Calculated properties

formula & symmetry & system & theory & remark & result \\
\hline
BiI$_3$/PtSeTe vdW heterojunction & - & - & r²SCAN+rVV10 with HSE06 band edges & - & E$_c$(top layer) - E$_c$(bottom layer) -0.911 eV \\
monoclinic LaSb$_3$Te$_6$ & P2$_1$/m, #11 & H$_{i}$ & r²SCAN+rVV10 with HSE06 band edges & - & transition level (1+/1-) above E$_v$ 0.39 eV; transition level (1+/1-) below E$_c$ 0.44 eV \\
D019 Fe3Sn & P63/mmc & -1.2% biaxial strain in the (0001) plane & MACE-MPA-0 (machine-learned potential) & - & energy relative to the unstrained structure 2.299 meV atom⁻¹; average in-plane stress (σ$_{xx}$ + σ$_{yy}$)/2 (tensile > 0) -2.235 GPa \\
orthorhombic AlMnGeO$_5$ & Pnnm, #58 & - & r²SCAN+U & - & magnetic moment per atom 0.00 μB per atom \\
monoclinic Fe$_2$CuLi$_3$O$_6$ & C2/m, #12 & - & r²SCAN+U & - & bulk elastic modulus 131 GPa \\
monoclinic PdTe$_5$ & P2/m, #10 & - & HSE & doubtful: it includes the strain energy of another functional's geometry & E$_{form}$ -0.15 eV atom⁻¹ \\
MnC4N6 & P42/mnm & O substituting for N (next to 1 C), 1 in 24 & HSE & not the ground state & calculated widest band gap in the vicinity of the Fermi level 3.141 eV; calculated energy of the lowest unoccupied state relative to the highest occupied state 3.141 eV; highest spin moment of any atom 4.444 Bohr magnetons \\
tetragonal IrEuGeH & P4/nmm, #129 & - & r²SCAN & - & NN Eu–H separation 2.39 Å; NN Ir–Ge separation 2.46 Å \\